We ran vdW-DF2 on tetragonal Bi2Ni9Zn (space group P4/mmm, no. 123) and found that its volume per atom is 14.4 Å³/atom.

When monoclinic AlAs2GaIn2Sb2 (space group Cm, no. 8) is calculated with PET-OMat-S+D3(BJ) (machine-learned potential), the volume per atom is 28.6 Å³/atom.

When CGaTa2 MAX phase (space group P63/mmc, no. 194) is calculated with PBEsol with spin–orbit coupling, the λep is 0.41, the share of the total EPC constant due to the three lowest-frequency phonon branches is 19 %, the superconducting transition temperature is 0.46 K, the anisotropic superconducting transition temperature is 0.50 K, the McMillan Tc is 0.52 K and the Allen–Dynes Tc is 0.53 K.

When tetragonal P2ScZr2 (space group P4/mbm, no. 127) is calculated with r²SCAN, the volume per atom is 17.9 Å³/atom.

When monoclinic PSnTe3 (space group P21/m, no. 11) is calculated with BEEF-vdW, the density of electronic states g(E) within roughly 0.4 eV on either side of the Fermi level is 0.379 states/eV per atom.

We ran HSE on monoclinic InMnScTe3 (space group P21/m, no. 11) and found that its computed Eg (direct) is 1.17 eV and its computed band gap in the presence of spin-orbit coupling is 0.79 eV.

When p-type carriers in tetragonal CaGe2Rh2 (space group I4/mmm, no. 139) is calculated with HSE06 with spin–orbit coupling, the peak relaxation-time-normalized power factor at room temperature is 0.0024 ×10¹⁰ W/(m K² s), the peak relaxation-time-normalized power factor at 600 K is 0.013 ×10¹⁰ W/(m K² s) and the peak relaxation-time-normalized power factor at 900 K is 0.037 ×10¹⁰ W/(m K² s).

We ran r²SCAN on rhombohedral Co7Pt6 (space group R-3m, no. 166) and found that its ρ is 15.48 g cm⁻³, its formation energy with respect to competing phases is 40 meV atom⁻¹, its E_coh per atom is 5.26 eV atom⁻¹ and its density of states at the Fermi level is 0.74 per eV per atom.

We ran rev-vdW-DF2 on monoclinic Nb4S5Se3 (space group Cm, no. 8) (remark: doubtful: it includes the strain energy of another functional's geometry) and found that its mixing enthalpy with respect to P-3m1 NbSe2 and P-3m1 NbS2 is -0.281 meV atom⁻¹.

We ran r²SCAN on trigonal AlCu3Ga3 (space group P3m1, no. 156) and found that its formation enthalpy is -0.09 eV atom⁻¹.

When Zn2TeSe (space group R3m) is calculated with r²SCAN with spin–orbit coupling (remark: The undoped crystal's own electrons and holes change the coefficient by 10 μV/K or more up to 10¹⁸ per cm³ at 900 K, and the second set's often at heavier doping and lower temperature too. Those values hang on the gap, and on giving electrons and holes the same relaxation time. r2SCAN usually makes a gap too narrow. HSE06 gives these bands a gap of 1.26 eV), the intrinsic carrier concentration at 600 K is 3.7e+15 cm^-3 and the intrinsic carrier concentration at 900 K is 1.1e+17 cm^-3.

When a (001)-oriented tetragonal AgBi7Cl8O8 surface (space group P4mm, no. 99) is calculated with r²SCAN+rVV10, the surface formation energy is 0.22 J/m2.

When orthorhombic Co2Pd2Pt (space group Immm, no. 71) is calculated with r²SCAN, the main component Vzz of the EFG tensor at Co is -4.95 ×10²¹ V/m², the EFG asymmetry parameter η at the Co site is 0.10, the absolute value of the nuclear quadrupole coupling constant of cobalt is 50.3 MHz, the highest nuclear quadrupole resonance frequency of cobalt is 10.8 MHz, the main component Vzz of the EFG tensor at Pd is 1.88 ×10²¹ V/m² and the EFG asymmetry parameter η at the Pd site is 0.62.

When tetragonal CuO6ScTe (space group P42nm, no. 102) is calculated with r²SCAN, the main component Vzz of the EFG tensor at Cu is 0.78 ×10²¹ V/m², the EFG asymmetry parameter η at the Cu site is 0.38, the absolute value of the nuclear quadrupole coupling constant of copper is 4.15 MHz, the highest nuclear quadrupole resonance frequency of copper is 2.12 MHz, the main component Vzz of the EFG tensor at Sc is 2.14 ×10²¹ V/m² and the EFG asymmetry parameter η at the Sc site is 0.53.

When monoclinic As4Ce2PuSr (space group P2/m, no. 10) is calculated with r²SCAN+rVV10, the Drude plasma energy ħΩ_p is 0.51 eV, the RMS Fermi velocity is 0.71 ×10⁵ m/s, the figure of merit ρ0λ is 222 ×10⁻¹⁶ Ω m², the lowest Drude plasma frequency is 0.40 eV, the highest plasma frequency ωp in any direction is 0.59 eV and the ρλ product along the best axis is 136 ×10⁻¹⁶ Ω m².

When tetragonal Co2MnPt (space group P4/mmm, no. 123) is calculated with GGA-PBEsol, the lowest zone-center optical phonon frequency (negative if imaginary) is 161.2 cm⁻¹.